Computed values

r2SCAN predicts that W6Ru7 in R-3m has a unit-cell volume (hexagonal axes) of 580.3 Å³ and a number of formula units Z of 3.
PBEsol gives HfGa in Pnma a conventional cell volume (8 atoms) of 145.0 Å³.
r2SCAN gives NaCuCdS2 in P3m1 a cell volume (5 atoms) of 100.1 Å³.
PBE gives cubic double perovskite Sr2CrReO6 (remark: doubtful) a cell volume of 487.5 Å³ and a number of atoms in the cell of 40.
rVV10 predicts that C7H6ClNO2 in P-1 has a conventional cell volume (Z = 2) of 346.4 Å³.
r2SCAN predicts that Ti3CSbN in P-3m1 has a cell volume V (Z = 2) of 156.0 Å³ and a volume per atom of 13.00 Å³.
PBEsol gives TiW3 in P2/m a unit cell volume of 62.29 Å³ and a number of formula units Z of 1.
r²SCAN+U gives CaFeO2 in I41/amd a volume of the unit cell of 191.7 Å³, a number of formula units Z of 4 and a volume per atom of 11.98 Å³.
PBEsol predicts that Be2ZnSSe2 in Cmc21 has a volume of the unit cell (Z = 4) of 421.8 Å³.
r2SCAN predicts that TaIr in Cmcm has a unit cell volume (8 atoms) of 131.2 Å³.
PBEsol predicts that MoRh2Al3 in P4/mmm has a unit cell volume of 82.29 Å³ and a number of formula units Z of 1.
r²SCAN+rVV10 gives HfPt2B2 in I4/mmm a unit-cell volume of 124.5 Å³ and a number of formula units Z of 2.
MACE-MPA-0 (machine-learned potential) gives Sn2InTe4 in P2/m a volume of the unit cell (Z = 1) of 236.2 Å³ and a volume per atom of 33.75 Å³.
vdW-DF-cx predicts that Nb5Al in Cmmm has a volume of the conventional unit cell (12 atoms) of 208.3 Å³.
r²SCAN+rVV10 predicts that Ba6N3Br2Cl in C2/m has a unit-cell volume (Z = 2) of 679.2 Å³ and a volume per atom of 28.30 Å³.
r2SCAN gives MnNiV2O7 in C2 (remark: not the ground state) a cell volume V (Z = 2) of 263.8 Å³.
r2SCAN gives Ag2AsS3 in Cm a unit cell volume of 536.6 Å³ and a number of formula units Z of 4.
PBE predicts that zinc-blende SnC has a unit cell volume of 131.8 Å³, a number of formula units Z of 4 and a volume per atom of 16.48 Å³.
LDA gives WP in P-6m2 a conventional cell volume of 28.28 Å³, a number of atoms in the cell of 2 and a volume per atom of 14.14 Å³.
rev-vdW-DF2 predicts that Ru in R-3m has a unit cell volume (hexagonal axes) of 124.2 Å³, a number of atoms in the cell of 9 and a volume per atom of 13.80 Å³.
r2SCAN predicts that Dy2Ta3Ge4 in P21/c has a cell volume (18 atoms) of 333.4 Å³.
r²SCAN+rVV10 gives Cd2Ge2As3P in C2 a unit-cell volume of 387.2 Å³ and a number of formula units Z of 2.
r2SCAN predicts that Ta2Nb3V in R-3m has a volume of the conventional unit cell (hexagonal axes, Z = 3) of 316.8 Å³.
r²SCAN+rVV10 predicts that PNO5 in P-1 has a unit cell volume of 695.5 Å³ and a number of atoms in the cell of 56.